Simulation summary

Within r2SCAN+rVV10, RhLiRb$_2$Cl$_6$ in P-3m1 is found to have a magnitude of e²qQ/h at the Li site of 0.038 MHz, a highest Li NQR frequency of 0.019 MHz, a zz component of the Rh electric-field-gradient tensor in its principal axis system of 0.60 ×10²¹ V/m², an EFG asymmetry (Rh) of 0.00, a zz component of the Cl electric-field-gradient tensor in its principal axis system of 18.3 ×10²¹ V/m² and an EFG asymmetry (Cl) of 0.11.
Within r2SCAN+U, NaPuMoO$_8$S in I-4 is found to have a magnitude of e²qQ/h at the Mo site of 2.95 MHz, a highest Mo NQR frequency of 0.882 MHz, a zz component of the S electric-field-gradient tensor in its principal axis system of 0.88 ×10²¹ V/m², an EFG asymmetry (S) of 0.19, a magnitude of e²qQ/h at the S site of 1.47 MHz and a highest S NQR frequency of 0.740 MHz.
Within r2SCAN+U, CuAs2O6 in C2/m is found to have a magnitude of e²qQ/h at the As site of 23.2 MHz and a highest As NQR frequency of 12.3 MHz.
Within r2SCAN+rVV10, ZnBa$_2$As$_2$ in Ibam is found to have a magnitude of e²qQ/h at the Zn site of 0.331 MHz, a highest Zn NQR frequency of 0.091 MHz, a zz component of the As electric-field-gradient tensor in its principal axis system of -8.63 ×10²¹ V/m², an EFG asymmetry (As) of 0.24, a magnitude of e²qQ/h at the As site of 64.9 MHz and a highest As NQR frequency of 32.7 MHz.
Al$_2$PdIr in P4/mmm was studied in DFT-r2SCAN, where its magnitude of e²qQ/h at the Al site equals 4.76 MHz and its highest Al NQR frequency equals 1.26 MHz.
Ir$_4$LaBaGe$_4$ in P4/mmm was studied in DFT-r2SCAN, where its magnitude of e²qQ/h at the La site equals 51.5 MHz and its highest La NQR frequency equals 11.0 MHz.
RuKRbF$_6$ in P312 was studied in DFT-r2SCAN, where its magnitude of e²qQ/h at the K site equals 3.64 MHz, its highest K NQR frequency equals 1.82 MHz, its zz component of the Ru electric-field-gradient tensor in its principal axis system equals 25.4 ×10²¹ V/m², its EFG asymmetry (Ru) equals 0.07, its magnitude of e²qQ/h at the Ru site equals 282 MHz and its highest Ru NQR frequency equals 84.6 MHz.
C$_{10}$H$_{14}$F$_3$NO$_3$S in P2$_1$ was studied in r2SCAN+rVV10, where its magnitude of e²qQ/h at the S site equals 36.2 MHz and its highest S NQR frequency equals 18.8 MHz.
Ag$_3$Gd$_2$RbTe$_5$ in Cmcm was studied in r2SCAN+rVV10, where its magnitude of e²qQ/h at the Gd site equals 166 MHz and its highest Gd NQR frequency equals 85.5 MHz.
Within DFT-r2SCAN, RuZnSr$_2$O$_6$ in P2$_1$/c is found to have a magnitude of e²qQ/h at the Zn site of 0.949 MHz, a highest Zn NQR frequency of 0.281 MHz, a zz component of the Ru electric-field-gradient tensor in its principal axis system of -1.15 ×10²¹ V/m², an EFG asymmetry (Ru) of 0.21, a magnitude of e²qQ/h at the Ru site of 12.8 MHz and a highest Ru NQR frequency of 3.82 MHz.